{"compound": "Sb3AsTe3", "space_group": "P2_1/m, #11", "method": "r2SCAN+rVV10", "volumetric mass density [g/cm^3]": 6.23, "energy above the convex hull of competing phases [meV/atom]": 59, "E_coh per atom [eV per atom]": 2.74, "DOS at the Fermi level [per eV per atom]": 0.17}
{"compound": "CaLa2Rh", "space_group": "R-3m", "method": "DFT-r2SCAN", "volumetric mass density [g/cm^3]": 4.74}
{"compound": "In7N2P5", "space_group": "R3m, #160", "method": "DFT-r2SCAN", "volumetric mass density [g/cm^3]": 5.163, "average nearest-neighbor distance ⟨d_NN⟩ [Å]": 2.395, "lattice parameter a [Å]": 3.998, "unit cell dimension c [Å]": 68.76, "average distance from the In site to the atoms in its nearest-neighbour shell [Å]": 2.450}
{"compound": "KAgIn2S4", "space_group": "I-42m, #121", "method": "r2SCAN+rVV10", "volumetric mass density [g/cm^3]": 3.89, "energy above the convex hull of competing phases [meV/atom]": 113, "E_coh per atom [eV per atom]": 3.45}
{"compound": "DyMg2Cr3S8", "space_group": "R-3m", "method": "DFT-r2SCAN", "volumetric mass density [g/cm^3]": 3.66, "energy above the convex hull of competing phases [meV/atom]": 53}
{"compound": "Si0.89Al0.11O1.945 glass", "method": "a learned potential", "specific mass [g/cm^3]": 2.220, "number density [atoms/nm³]": 66.635, "⟨CN_cation⟩": 3.997}
{"compound": "Re3OsAl4Si4", "space_group": "P4mm, #99", "method": "DFT-r2SCAN", "volumetric mass density [g/cm^3]": 9.96, "energy above the convex hull of competing phases [meV/atom]": 66, "E_coh per atom [eV per atom]": 5.78, "DOS at the Fermi level [per eV per atom]": 0.24}
{"compound": "Si0.6B0.29Sr0.11O1.745 glass", "method": "r2SCAN+rVV10", "remark": "a learned potential made the glass", "gravimetric density [g/cm^3]": 2.549, "E-modulus [GPa]": 57.529, "⟨CN_cation⟩": 4.120, "average distance between bonded atoms [Å]": 1.766, "energy of formation from the elements [eV per atom]": -2.897}
{"compound": "Tb5Ru2O12", "space_group": "C2/m", "method": "DFT-r2SCAN", "volumetric mass density [g/cm^3]": 7.84, "energy above the convex hull of competing phases [meV/atom]": -31}
{"compound": "tetraarsenic triselenide", "space_group": "R-3m, #166", "method": "r2SCAN+D3(BJ)", "volumetric mass density [g/cm^3]": 5.610, "average nearest-neighbor distance ⟨d_NN⟩ [Å]": 2.609, "lattice parameter a [Å]": 3.754, "unit cell dimension c [Å]": 78.08, "average distance from the As site to the atoms in its nearest-neighbour shell [Å]": 2.638}
{"compound": "Cs2RbErO3", "space_group": "C2/m, #12", "method": "r2SCAN+rVV10", "volumetric mass density [g/cm^3]": 5.41, "energy above the convex hull of competing phases [meV/atom]": 73}
{"compound": "Pr2PdZnO6", "space_group": "R-3, #148", "method": "DFT-PBEsol", "volumetric mass density [g/cm^3]": 7.673, "average nearest-neighbor distance ⟨d_NN⟩ [Å]": 2.069, "lattice parameter a [Å]": 5.634, "unit cell dimension c [Å]": 12.98, "average Pr-site bond length (3 nearest neighbors) [Å]": 2.256}
{"compound": "Hf2V3Fe", "space_group": "R-3m, #166", "method": "DFT-r2SCAN", "volumetric mass density [g/cm^3]": 9.99}
{"compound": "AgRuS3", "space_group": "P2_1/c, #14", "method": "r2SCAN+rVV10", "volumetric mass density [g/cm^3]": 6.15, "energy above the convex hull of competing phases [meV/atom]": 47, "E_coh per atom [eV per atom]": 4.26, "DOS at the Fermi level [per eV per atom]": 0.16}
{"compound": "SiMgOxNy glass (Si:Mg = 79:21, O:N = 53:47)", "method": "r2SCAN+rVV10", "remark": "a learned potential made the glass", "gravimetric density [g/cm^3]": 2.779, "E-modulus [GPa]": 144.695, "⟨CN_cation⟩": 4.150, "average distance between bonded atoms [Å]": 1.783, "energy of formation from the elements [eV per atom]": -2.015}
{"compound": "ScZr3N4", "space_group": "Cmmm, #65", "method": "DFT-PBEsol", "volumetric mass density [g/cm^3]": 6.693, "average nearest-neighbor distance ⟨d_NN⟩ [Å]": 2.257, "lattice parameter a [Å]": 6.412, "b-axis lattice constant [Å]": 9.051, "unit cell dimension c [Å]": 3.203, "average Zr-site bond length (6 nearest neighbors) [Å]": 2.269}